ScCo (Pm-3m) by r2SCAN, Reuss's bound at 300 K => r2SCAN-calculated K_Reuss at 300 K 95.6 GPa
Hf7Ca2O16 (R-3) by r2SCAN, Reuss's bound at 300 K => r2SCAN-calculated K_Reuss at 300 K 188.2 GPa